Within PET-OMat-S (machine-learned potential), infinite-layer CaCuO2 (-1% biaxial strain in the (100) plane) is found to have an average volume per atom of 11.9 Å³/atom.
Within r2SCAN+rVV10, Ba2HfZrTe6 (space group Pmc21) is found to have a crystal density of 6.51 g/cm3, a decomposition energy (negative if stable) of 0 meV atom⁻¹ and a cohesive energy of 4.67 eV/atom.
Ta3MoC4 (space group Pm-3m) was studied in r2SCAN meta-GGA, where its net spin moment equals 0.00 μ_B/atom.
Within r2SCAN meta-GGA, Tl4Ca3Mn2S7 (space group P-3m1) is found to have a crystal density of 5.33 g/cm3, a decomposition energy (negative if stable) of 46 meV atom⁻¹ and a cohesive energy of 3.93 eV/atom.